Simulation summary

- CsAuSe$_{2}$ in P4/mbm, No. 127: DFT (PBEsol) effective mass of electrons 0.52 m₀
- Hf3Mn2Ga4 in C2/m: r2SCAN meta-GGA computed fundamental gap including spin–orbit effects 0.00 eV
- rhombohedral silver bismuth diselenide in R$\bar{3}$m, No. 166: HSE06+SOC intrinsic a-axis thermopower at 300 K -6 uV/K, intrinsic a-axis thermopower at 600 K 34 uV/K, intrinsic a-axis thermopower at 900 K 60 uV/K, Seebeck coefficient S$_{c}$ of the undoped material at 300 K 571 uV/K, Seebeck coefficient S$_{c}$ of the undoped material at 600 K 474 uV/K, Seebeck coefficient S$_{c}$ of the undoped material at 900 K 393 uV/K
- Hf$_{2}$CN(10$\bar{1}$4) slab in R$\bar{3}$m, No. 166, sites: 1: RPA, on RPBE's structures ΔE_H* (RPA) 0.19 eV
- ordered Cd$_{0.25}$Zn$_{0.75}$S in Amm2, No. 38: DFT (PBEsol) lowest zone-center optical phonon frequency (negative if imaginary) 25.59 1/cm, Tr(κ$_{L}$)/3 at 300 K 6.196 W/(m K), lattice thermal conductivity (κ$_{xx}$ + κ$_{yy}$ + κ$_{zz}$)/3 at 300 K with one isotope per element 6.348 W/(m K)
- Tl$_{3}$In$_{2}$GaI$_{6}$ in C2/m, No. 12: r2SCAN+rVV10 volume per atom 40 Å³/atom
- As$_{2}$TeSe$_{2}$ in C2/m, No. 12, CB electrons: HSE06+SOC Seebeck coefficient S at T = 300 K and doping concentration 1e+18 cm⁻³ -404 uV/K, Seebeck coefficient S at T = 300 K and doping concentration 1e+19 cm⁻³ -210 uV/K, Seebeck coefficient S at T = 300 K and doping concentration 1e+20 cm⁻³ -60 uV/K, Seebeck coefficient S at T = 300 K and doping concentration 1e+21 cm⁻³ -37 uV/K
- B2 IrAl in Pm$\bar{3}$m, No. 221: r2SCAN meta-GGA Raman scattering efficiency of the most intense mode 0 ×10⁻⁹ per cm per sr, Raman efficiency summed over all modes 0 ×10⁻⁹ per cm per sr
- Rb(NH$_{3}$)$_{2}$Cl in Ibam, No. 72: r2SCAN+rVV10 ΔE$_{f}$ -0.7 eV atom⁻¹
- Cu2GeO2 in C2/c: HISS effective mass of electrons 0.51 m₀
- PbCd$_{2}$SeTe$_{2}$ in Cm, No. 8, +1.5% uniaxial strain along [010]: PET-OMAD-S (machine-learned potential) volume per atom 35 Å³/atom
- Sc$_{5}$Co$_{4}$Ni in P4/mmm, No. 123: vdW-DF-cx density of electronic states g(E) within roughly 0.2 eV on either side of the Fermi level 0.570 states/eV per atom, spin polarization P close to the Fermi level 22.50 %, maximum atom-resolved spin moment 0.376 μ_B
- La$_{3}$AlSn$_{3}$ in C2/m, No. 12: r2SCAN meta-GGA ρ × λ (worst axis) 54.7 ×10⁻¹⁶ Ω m², spin polarization of the current -1 %
- Cu$_{2}$ZnSnTe$_{2}$Se$_{2}$ in Fmm2, No. 42: r2SCAN+SOC (remark: The undoped crystal's own electrons and holes change the coefficient by 10 μV/K or more up to 10²⁰ per cm³ at 300 K, up to 10²⁰ at 600 K and up to 10²¹ at 900 K, and the second set's often at heavier doping and lower temperature too. Those values hang on the overlap, and on giving electrons and holes the same relaxation time. r2SCAN can close a real gap. HSE06 gives these bands a gap of 0.19 eV) conductivity-to-relaxation-time ratio (undoped, a direction, 300 K) 12 ×10¹⁸ per Ω m s, conductivity-to-relaxation-time ratio (undoped, a direction, 600 K) 14 ×10¹⁸ per Ω m s, conductivity-to-relaxation-time ratio (undoped, a direction, 900 K) 18 ×10¹⁸ per Ω m s, relaxation-time-normalized electrical conductivity of the undoped crystal parallel to the b axis at 300 K 6.6 ×10¹⁸ per Ω m s, relaxation-time-normalized electrical conductivity of the undoped crystal parallel to the b axis at 600 K 7.9 ×10¹⁸ per Ω m s, relaxation-time-normalized electrical conductivity of the undoped crystal parallel to the b axis at 900 K 10 ×10¹⁸ per Ω m s
- Rh$_{5}$Ge$_{7}$ in I4mm, No. 107, neutral Ge-on-Rh antisite defect (GeRh) (5-fold site), 36-atom cell, Ge-rich: r2SCAN meta-GGA defect formation energy 2.2 eV
- L12 MgPt$_{3}$(221) slab: r2SCAN meta-GGA workfunction 4.7 eV
- PrPtSn in Pnma, No. 62: r2SCAN meta-GGA superconducting gap parameter Δ without local 4f moments 0.11 meV, London penetration depth λ$_{L}$ without 4f magnetic moments 71 nm, ξ (no 4f moments) 580 nm, phonon-enhanced Sommerfeld coefficient 5.7 mJ/(K² mol of formula units), total DOS at the Fermi level (both spins) 0.54 per eV per atom, plasma energy ħω_p 3.4 eV
- Zr$_{6}$IrGe$_{2}$ in P$\bar{6}$2m, No. 189: r2SCAN meta-GGA reflectivity at 450 nm 50 %, reflectivity at 550 nm 53 %, reflectivity at 633 nm 53 %, reflectivity at 650 nm 54 %
- Ti(0001)/rutile-structured MgF$_{2}$(110): r2SCAN+rVV10 equilibrium interfacial distance d$_{0}$ 1.85 Å
- silver indium ditelluride in I$\bar{4}$2d, No. 122: r2SCAN+rVV10 with HSE06 band edges p-type pinning energy E$_{pin}$(p) − E$_{VBM}$ -0.11 eV, n-type pinning energy below the conduction band minimum 0.20 eV
- actinium tribromide in P6$_{3}$/m, No. 176, at 300 K: r2SCAN+rVV10 lattice thermal conductivity (κ$_{l}$) along [100] 1.3 W/(m K), LTC along the b-axis 1.3 W/(m K), κ$_{L}$ along c 2.3 W/(m K)
- CsBaUSe$_{4}$ in Cmcm, No. 63: r2SCAN+rVV10 magnetization M 0.0 μB per atom
- EuMgCd in P$\bar{6}$2m, No. 189: r2SCAN meta-GGA Eu 5d partial density of states at the Fermi level per eV per Eu atom 1.18, Eu 4f partial density of states at the Fermi level per eV per Eu atom 0.54, Cd 4d partial density of states at the Fermi level per eV per Cd atom 0.010
- lead sulphide in Cmcm, No. 63: r2SCAN+rVV10 E$_{onset}$ (α = 10 μm⁻¹) 2.009 eV, R(589 nm) 41.99 %, index of refraction at 589 nm 4.581, index of refraction at 193 nm 1.237, Im(ñ) at 193 nm 1.981; vs observed: PbS (galena, Fm-3m): refractive index 4.3 (single crystal, absorbing crystal)